First-principles data

Ba4Ir6O19 (I23) / r²SCAN (remark: with most of the surface rearranged) / elongation of the equilibrium shape: 1 / flatness of the equilibrium shape: 1 / share of the equilibrium shape on its main form of face: 36 % / mean surface energy of the equilibrium shape: 1.082 J/m² / formation energy of a 5 nm particle: -1.453 eV per atom / sphericity of the equilibrium shape: 0.97
BiSc2O2 (I4/mmm) / r²SCAN / elongation of the equilibrium shape: 1 / flatness of the equilibrium shape: 1.12 / share of the equilibrium shape on its main form of face: 41 % / mean surface energy of the equilibrium shape: 0.83 J/m² / formation energy of a 5 nm particle: -2.661 eV per atom / sphericity of the equilibrium shape: 0.93
Sc4TiN5 (I4/mmm) / r²SCAN / elongation of the equilibrium shape: 1.01 / flatness of the equilibrium shape: 1 / mean surface energy of the equilibrium shape: 1.322 J/m² / formation energy of a 5 nm particle: -1.991 eV per atom / sphericity of the equilibrium shape: 0.81
Ta5Sn (Cmmm) / r²SCAN / elongation of the equilibrium shape: 1.01 / flatness of the equilibrium shape: 1.091 / mean surface energy of the equilibrium shape: 2.25 J/m² / formation energy of a 5 nm particle: 0.283 eV per atom / sphericity of the equilibrium shape: 0.94
Y3CuO6 (P-1) / r2SCAN+U / elongation of the equilibrium shape: 1.1 / flatness of the equilibrium shape: 1.19 / share of the equilibrium shape on its main form of face: 33 % / mean surface energy of the equilibrium shape: 1.17 J/m² / formation energy of a 5 nm particle: -2.994 eV per atom / sphericity of the equilibrium shape: 0.88
Y2Ni2Sn (Immm) / r2SCAN+rVV10 / elongation of the equilibrium shape: 1.03 / flatness of the equilibrium shape: 1.069 / mean surface energy of the equilibrium shape: 1.41 J/m² / formation energy of a 5 nm particle: -0.378 eV per atom / sphericity of the equilibrium shape: 0.94
Ag2HgSnTeSe3 (Cm) / r2SCAN+rVV10 (remark: with most of the surface rearranged) / elongation of the equilibrium shape: 1.02 / flatness of the equilibrium shape: 1.123 / share of the equilibrium shape on its main form of face: 31 % / mean surface energy of the equilibrium shape: 0.37 J/m² / formation energy of a 5 nm particle: -0.141 eV per atom / sphericity of the equilibrium shape: 0.92
YVO3 (Pnma) / r2SCAN+rVV10 / elongation of the equilibrium shape: 1.02 / flatness of the equilibrium shape: 1.05 / mean surface energy of the equilibrium shape: 1.77 J/m² / formation energy of a 5 nm particle: -3.208 eV per atom / sphericity of the equilibrium shape: 0.938
Ni3O2(BO3) (Pbam) / r²SCAN / elongation of the equilibrium shape: 1.3 / flatness of the equilibrium shape: 1.29 / share of the equilibrium shape on its main form of face: 29 % / mean surface energy of the equilibrium shape: 1.376 J/m² / formation energy of a 5 nm particle: -1.480 eV per atom / sphericity of the equilibrium shape: 0.90
titanium monosulfide (P-6m2) / r²SCAN / elongation of the equilibrium shape: 1 / flatness of the equilibrium shape: 1.01 / mean surface energy of the equilibrium shape: 1.642 J/m² / formation energy of a 5 nm particle: -1.459 eV per atom / sphericity of the equilibrium shape: 0.95
Sc6Ta3C8Br (P-3m1) / r²SCAN / elongation of the equilibrium shape: 1